Calculated properties

cubic Mg4B6O12Se (space group I-43m, cubic) by r2SCAN -> αe 2.13, e⁻ polaron binding energy 174 meV, conduction-band polaron mass 0.72 m_0, Fröhlich coupling constant α for holes 5.09, hole-polaron binding energy Eb 436 meV, hole polaron effective mass 14 m_0
orthorhombic Sr2CdAs2 (space group Cmc21, orthorhombic) by r2SCAN+rVV10 and r2SCAN -> αe 0.428, e⁻ polaron binding energy 10 meV, conduction-band polaron mass 0.14 m_0, Fröhlich coupling constant α for holes 0.779, hole-polaron binding energy Eb 18 meV, hole polaron effective mass 0.39 m_0
orthorhombic Ba3WO5Cl2 (space group Cmcm, orthorhombic) by r2SCAN -> αe 9.66, Fröhlich coupling constant α for holes 9.87, average longitudinal optical (LO) phonon energy 29 meV
Cd2Os(CN)6 (space group P-31m) by r2SCAN -> αe 2.37, e⁻ polaron binding energy 78 meV, conduction-band polaron mass 1.1 m_0, Fröhlich coupling constant α for holes 3.35, hole-polaron binding energy Eb 112 meV, hole polaron effective mass 2.8 m_0
tetragonal NaZnP (space group P4/nmm, tetragonal) by r2SCAN -> αe 0.735, e⁻ polaron binding energy 26 meV, conduction-band polaron mass 0.32 m_0, Fröhlich coupling constant α for holes 1.03, hole-polaron binding energy Eb 37 meV, hole polaron effective mass 0.56 m_0
InMoO4F (space group C2/m) by r2SCAN -> αe 4.92, e⁻ polaron binding energy 298 meV, average longitudinal optical (LO) phonon energy 56 meV
monoclinic monocalcium aluminate (space group P21/m, monoclinic) by r2SCAN -> αe 3.57, e⁻ polaron binding energy 327 meV, Fröhlich coupling constant α for holes 3.74, hole-polaron binding energy Eb 344 meV, average longitudinal optical (LO) phonon energy 87 meV
monoclinic magnesium orthoarsenate (space group P21/c, monoclinic) by r2SCAN -> αe 1.93, e⁻ polaron binding energy 145 meV, conduction-band polaron mass 0.67 m_0, average longitudinal optical (LO) phonon energy 73 meV
monoclinic Ge5F12 (space group P21/c, monoclinic) by r2SCAN+rVV10 and r2SCAN -> αe 8.67, Fröhlich coupling constant α for holes 13.0, average longitudinal optical (LO) phonon energy 40 meV
Sn2SeS (space group P21/m) by r2SCAN+rVV10 and r2SCAN -> αe 0.479, e⁻ polaron binding energy 13 meV, conduction-band polaron mass 0.31 m_0, Fröhlich coupling constant α for holes 0.565, hole-polaron binding energy Eb 15 meV, hole polaron effective mass 0.40 m_0
monoclinic disodium tellurite (space group P21/c, monoclinic) by r2SCAN -> αe 3.60, e⁻ polaron binding energy 182 meV, conduction-band polaron mass 3.2 m_0, Fröhlich coupling constant α for holes 3.25, hole-polaron binding energy Eb 163 meV, hole polaron effective mass 2.2 m_0
tetragonal lead tetroxide (space group P42/mbc, tetragonal) by r2SCAN -> αe 1.53, e⁻ polaron binding energy 65 meV, conduction-band polaron mass 0.53 m_0, Fröhlich coupling constant α for holes 2.92, hole-polaron binding energy Eb 126 meV, hole polaron effective mass 2.5 m_0
orthorhombic SrCaZnSbAs (space group Cmc21, orthorhombic) by r2SCAN+rVV10 and r2SCAN -> αe 0.698, e⁻ polaron binding energy 16 meV, conduction-band polaron mass 0.37 m_0, Fröhlich coupling constant α for holes 0.566, hole-polaron binding energy Eb 13 meV, hole polaron effective mass 0.26 m_0
triclinic KNd(SO4)2 (space group P-1, triclinic) by r2SCAN -> αe 11.6, Fröhlich coupling constant α for holes 15.9, average longitudinal optical (LO) phonon energy 46 meV
orthorhombic sodium hydrogen fluoride (space group Pnnm, orthorhombic) by r2SCAN -> αe 3.96, e⁻ polaron binding energy 361 meV, conduction-band polaron mass 1.5 m_0, Fröhlich coupling constant α for holes 19.4, average longitudinal optical (LO) phonon energy 86 meV
rhombohedral tin(IV) selenide (space group R-3m, rhombohedral) by r2SCAN+rVV10 and r2SCAN -> αe 0.699, e⁻ polaron binding energy 18 meV, conduction-band polaron mass 0.37 m_0, average longitudinal optical (LO) phonon energy 25 meV
rhombohedral Ag2GeTeO6 (space group R3, rhombohedral) by r2SCAN -> αe 1.30, e⁻ polaron binding energy 63 meV, conduction-band polaron mass 0.35 m_0, Fröhlich coupling constant α for holes 3.67, hole-polaron binding energy Eb 186 meV
Cu2MgSiS4 (space group I-42m) by r2SCAN -> αe 0.400, e⁻ polaron binding energy 19 meV, conduction-band polaron mass 0.30 m_0, Fröhlich coupling constant α for holes 0.781, hole-polaron binding energy Eb 37 meV, hole polaron effective mass 1.3 m_0
monoclinic potassium bismuth tungstate (space group C2/c, monoclinic) by r2SCAN -> αe 4.18, e⁻ polaron binding energy 232 meV, Fröhlich coupling constant α for holes 3.24, hole-polaron binding energy Eb 176 meV, hole polaron effective mass 2.3 m_0, average longitudinal optical (LO) phonon energy 52 meV
monoclinic AsS2 (space group C2, monoclinic) by r2SCAN+rVV10 and r2SCAN -> αe 0.858, e⁻ polaron binding energy 26 meV, conduction-band polaron mass 1.5 m_0, Fröhlich coupling constant α for holes 0.604, hole-polaron binding energy Eb 18 meV, hole polaron effective mass 0.71 m_0
trigonal Pd3P2Se6S2 (space group P-3m1, trigonal) by r2SCAN+rVV10 and r2SCAN -> αe 0.173, e⁻ polaron binding energy 6.6 meV, conduction-band polaron mass 0.44 m_0, Fröhlich coupling constant α for holes 0.324, hole-polaron binding energy Eb 12 meV, hole polaron effective mass 1.9 m_0
ZrP2S6 (space group P42/m) by r2SCAN -> αe 1.13, e⁻ polaron binding energy 42 meV, conduction-band polaron mass 1.0 m_0, Fröhlich coupling constant α for holes 1.34, hole-polaron binding energy Eb 50 meV, hole polaron effective mass 1.3 m_0
NaAlTe2 (space group I4/mcm) by r2SCAN+rVV10 and r2SCAN -> αe 1.23, e⁻ polaron binding energy 25 meV, conduction-band polaron mass 0.38 m_0, average longitudinal optical (LO) phonon energy 20 meV
TlAgTeO3 (space group Iba2) by r2SCAN+rVV10 and r2SCAN -> αe 2.23, e⁻ polaron binding energy 66 meV, conduction-band polaron mass 0.97 m_0, average longitudinal optical (LO) phonon energy 29 meV
half-Heusler TiPdSn by r2SCAN -> αe 0.201, e⁻ polaron binding energy 6.0 meV, conduction-band polaron mass 0.98 m_0, Fröhlich coupling constant α for holes 0.243, hole-polaron binding energy Eb 7.3 meV, hole polaron effective mass 1.5 m_0
NaTbS2 (space group R-3m) by r2SCAN -> αe 1.89, e⁻ polaron binding energy 73 meV, conduction-band polaron mass 0.80 m_0, Fröhlich coupling constant α for holes 2.29, hole-polaron binding energy Eb 88 meV, hole polaron effective mass 1.5 m_0
monoclinic BaAs2 (space group Pc, monoclinic) by r2SCAN+rVV10 and r2SCAN -> αe 0.962, e⁻ polaron binding energy 13 meV, conduction-band polaron mass 0.87 m_0, average longitudinal optical (LO) phonon energy 13 meV
Mg4Se3S (space group Pm-3m) by r2SCAN -> αe 1.39, e⁻ polaron binding energy 54 meV, conduction-band polaron mass 0.41 m_0, Fröhlich coupling constant α for holes 2.53, hole-polaron binding energy Eb 100 meV, hole polaron effective mass 1.7 m_0
ZnIn2GeO6 (space group R3) by r2SCAN -> αe 1.12, e⁻ polaron binding energy 75 meV, conduction-band polaron mass 0.27 m_0, Fröhlich coupling constant α for holes 3.87, hole-polaron binding energy Eb 269 meV, hole polaron effective mass 6.1 m_0
hexagonal BaSnSi3O9 (space group P-6c2, hexagonal) by r2SCAN -> αe 2.90, e⁻ polaron binding energy 161 meV, conduction-band polaron mass 0.94 m_0, average longitudinal optical (LO) phonon energy 53 meV
trigonal Mg2Al2Se5 (space group P-3m1, trigonal) by r2SCAN+rVV10 and r2SCAN -> αe 0.693, e⁻ polaron binding energy 27 meV, conduction-band polaron mass 0.24 m_0, average longitudinal optical (LO) phonon energy 38 meV
rocksalt sodium bromide by r2SCAN+rVV10 and r2SCAN -> αe 2.42, e⁻ polaron binding energy 67 meV, conduction-band polaron mass 0.52 m_0, Fröhlich coupling constant α for holes 6.09, average longitudinal optical (LO) phonon energy 27 meV